We ran the Boltzmann equation for a metal (on r²SCAN's electron-phonon coupling, with PBEsol's spin-orbit correction) on ScHf$_{3}$N$_{4}$ [Pm$\bar{3}$m] and found that its electron MFP at 300 K is 6.6 nm, its resistivity due to electron-phonon scattering at 300 K is 12.73 μΩ-cm, its r2SCAN resistivity of a square wire of width 8 nm at 300 K, including any spin-orbit correction is 20.0 μΩ-cm, its τ$_{Drude}$ (300 K, r2SCAN, SOC-corrected where applicable) is 6.0 fs, its resistivity anisotropy ρ$_{max}$/ρ$_{min}$ (r2SCAN, with any spin-orbit correction) is 1.00 and its minimum over directions of the phonon-limited resistivity ρ at 300 K (r2SCAN, with SOC correction if any) is 12.73 μΩ-cm.
When Sr$_{2}$CuGa$_{7}$ [P$\bar{4}$m2] is calculated with phonons alone in r²SCAN, at 300 K, the electron MFP at 300 K is 5.75 nm and the phonon-limited electrical resistivity at 300 K (r2SCAN, including any spin-orbit correction) is 32.14 μΩ-cm.
We ran the Boltzmann equation for a metal (on r²SCAN's electron-phonon coupling, with PBEsol's spin-orbit correction) on LiCaPb [P$\bar{6}$m2] and found that its electron MFP at 300 K is 5.59 nm, its phonon-limited electrical resistivity at 300 K (r2SCAN, including any spin-orbit correction) is 77.83 μΩ-cm, its r2SCAN resistivity of a square wire of width 8 nm at 300 K, including any spin-orbit correction is 122.0 μΩ-cm, its τ$_{Drude}$ (300 K, r2SCAN, SOC-corrected where applicable) is 13.6 fs, its resistivity anisotropy ρ$_{max}$/ρ$_{min}$ (r2SCAN, with any spin-orbit correction) is 1.51 and its minimum over directions of the phonon-limited resistivity ρ at 300 K (r2SCAN, with SOC correction if any) is 69.03 μΩ-cm.